| Compound | Symmetry | Case | Theory | Result |
|---|---|---|---|---|
| GaSiSr | #187 | - | r²SCAN | energy of formation -0.55 eV per atom |
| NbMo2Al | P42/mmc | - | r²SCAN+rVV10 | lowest plasma frequency of any direction 2.69 eV; highest plasma frequency of any direction 3.54 eV; root-mean-square Fermi velocity 3.14 10⁵ m/s; resistivity times mean free path 20.4 10⁻¹⁶ Ω m²; resistivity times mean free path, along the best axis 17.1 10⁻¹⁶ Ω m²; resistivity times mean free path, along the worst axis 22.5 10⁻¹⁶ Ω m² |
| CsO6TeV | #74 | - | r²SCAN | density 5.36 g/cm³; cohesive energy 4.60 eV/atom |
| BGaO5Sr2 | #5 | - | r²SCAN+U | density 5.21 g/cm³ |
| Ca2F7In | #39 | - | r²SCAN | energy of formation -3.66 eV per atom |
| ordered Zr0.5Ti0.5Ge0.5Si1.5 | #51 | - | LDA | energy of formation -0.68 eV per atom |
| AgC3HgKN3 | #12 | - | r²SCAN+rVV10 | net moment 0.00 μB per atom |
| B2 TiRu | Pm-3m | +1% biaxial strain in the (110) plane | GGA-PBE | density of states within about 0.2 eV of the Fermi level 0.258 states/eV per atom; mean Fermi velocity 6.974 10⁵ m/s; energy relative to the unstrained cell 3.259 meV/atom; mean in-plane stress, positive in tension 3.529 GPa |